Crystal, Symmetry, Theory, Result
Hf10Ga6N, P-31m, MACE-MPA-0 (machine-learned potential), cell volume (17 atoms) 307.5 Å³
tetragonal N4 Nb2 Ta1 Ti1, "P4mm, No. 99", PBEsol, volume of the conventional unit cell 81.89 Å³; number of formula units Z 1
cubic sodium hexafluoroscandate (Na3ScF6), "Fm-3m, No. 225", rSCAN, volume of the unit cell 567.0 Å³; number of formula units Z 4
spinel zinc gallate, "Fd-3m, No. 227", PBEsol, conventional cell volume 582.4 Å³; number of atoms in the cell 56
hexagonal platinum monoboride (PtB), "P63/mmc, No. 194", r²SCAN, unit cell volume (4 atoms) 44.00 Å³
triclinic Hg2 Mg1 Pb1 S3 Te1, "P1, No. 1", r²SCAN, cell volume 226.7 Å³; number of atoms in the cell 8
trigonal Co3 Hf2 Sc1, "P-3m1, No. 164", r²SCAN, volume of the conventional unit cell 188.6 Å³; number of formula units Z 2
V5Zn2Al, I4/mmm, HSE06, unit cell volume (Z = 2) 215.6 Å³
Na6SbBi, P-6m2, PET-MAD-S 1.6 (machine-learned potential), unit cell volume 239.0 Å³; number of formula units Z 1; volume per atom 29.88 Å³
L12 TaCo3, Pm-3m, PBE, unit cell volume (Z = 1) 47.99 Å³; volume per atom 12.00 Å³
trigonal Al1 Ge1 Sb1, "P-3m1, No. 164", HSE06, unit cell volume 166.1 Å³; number of atoms in the cell 6; volume per atom 27.68 Å³
orthorhombic S1 Se1 Sn1, "Imma, No. 74", r²SCAN, unit-cell volume 610.9 Å³; number of formula units Z 8